Computed values

tetragonal In2SbBi [P-4m2, #115] by DFT-PBEsol => cell volume (Z = 1) 145.1 Å³
trigonal HgB2C8N8 [P-3m1, #164] by r²SCAN+rVV10 => cell volume (Z = 1) 309.9 Å³, volume per atom 16.31 Å³
corundum-type Mg4Ta2O9 [P-3c1, #165] by B3LYP => cell volume (30 atoms) 329.4 Å³
HfTaFe2Ga10 [I4/mmm] by PET-OMat-S (machine-learned potential) => cell volume (28 atoms) 447.1 Å³, volume per atom 15.97 Å³
CaBiO2Br [Cmcm] by r²SCAN+rVV10 => cell volume 387.0 Å³, number of atoms in the cell 20, volume per atom 19.35 Å³
Ra4La2RuSbO12 [R-3m] by DFT-r2SCAN => cell volume (hexagonal axes, Z = 3) 985.8 Å³
SiGeO4 [Cc] by PET-OMat-S (machine-learned potential) => cell volume 388.7 Å³, number of atoms in the cell 24
rhombohedral SrCu4P2 [R-3m, #166] by DFT-PBEsol => cell volume (hexagonal axes) 319.3 Å³, number of atoms in the cell 21, volume per atom 15.21 Å³